Calculations on C_{i} in amorphous HfSiO (atomic ratio Hf:Si:O = 16.7:16.7:66.7) (mean over sites) with DFT-HSE06 (remark: this method missed its lab check; a learned potential made the glass; often inside a band) yield a 0 → -1 charge transition level above the valence band top, atoms fixed in the relaxed structure of charge state 0 of 5.90 eV and an energy separation from the vertical 0 → -1 level up to the conduction band edge of 0.04 eV.